Calculated properties

Crystal & Space group & Method & Result \\
\hline
BaPd3Al2 & #191 & r2SCAN meta-GGA & unit-cell volume (Z = 1) 116.0 Å³ \\
B1 LaSe & - & HSE06 hybrid DFT & unit-cell volume (8 atoms) 224.3 Å³ \\
PbGa & #119 & PET-MAD-S 1.6 (machine-learned potential) & unit-cell volume 103.8 Å³; number of atoms in the cell 4; volume per atom 25.95 Å³ \\
ordered Sn0.5Ge0.5Sb2Te4 & #6 & SevenNet-l3i5+D3(BJ) (machine-learned potential) & unit-cell volume 432.3 Å³; number of atoms in the cell 14 \\
NaLaO2 & I41/amd & r2SCAN meta-GGA & unit-cell volume 263.0 Å³; number of formula units Z 4 \\
LiInSn2O6 & #25 & MACE-MPA-0+D3(BJ) (machine-learned potential) & unit-cell volume (10 atoms) 139.4 Å³ \\
SrSnP & P4/nmm & DFT (PBEsol) & unit-cell volume 166.3 Å³; number of formula units Z 2 \\
Ca16Cr15TaO48 & #2 & r2SCAN+U & unit-cell volume (80 atoms) 849.6 Å³; volume per atom 10.62 Å³ \\
AgGaS2 & #115 & vdW-DF-cx & unit-cell volume (4 atoms) 86.15 Å³; volume per atom 21.54 Å³ \\
Li2CaCrC2H2 & #194 & r2SCAN meta-GGA & unit-cell volume (16 atoms) 181.1 Å³ \\
MgHg3Se3Te & #38 & r2SCAN meta-GGA & unit-cell volume 484.4 Å³; number of formula units Z 2 \\
RhNi2Al3 & P4/mmm & DFT (PBEsol) & unit-cell volume 73.37 Å³; number of atoms in the cell 6 \\